Simulation summary

BiInSe3 in R3m, In vacancy
functional: r²SCAN+rVV10 with HSE06 band edges
remark: further charges may be stable
transition level ε(3−/+) measured from the VBM: 0.59 eV
transition level ε(3−/+) measured down from the CBM: 0.63 eV

NaErO2 in #15, Cr_Er, 4e site (0, 0.31, 0.25)
functional: DD-RSH-CAM
remark: 4f levels left out
transition level ε(+/2+) measured from the VBM: 0.68 eV
transition level ε(+/2+) measured down from the CBM: 6.87 eV
transition level ε(0/+) measured from the VBM: 1.75 eV
transition level ε(0/+) measured down from the CBM: 5.80 eV
transition level ε(−/0) measured from the VBM: 5.13 eV
transition level ε(−/0) measured down from the CBM: 2.42 eV

NbO2I in Pnma, at 600 K
functional: r²SCAN+rVV10
κL along a in a single 100 nm grain: 0.45 W/m·K
lattice contribution to the thermal conductivity along b within one grain of size 100 nm: 4.5 W/m·K
lattice thermal conductivity along the c axis within a single 100 nm grain: 5.5 W/m·K

Na3SiH7 in #12
functional: HSE06
calculated Eg: 3.49 eV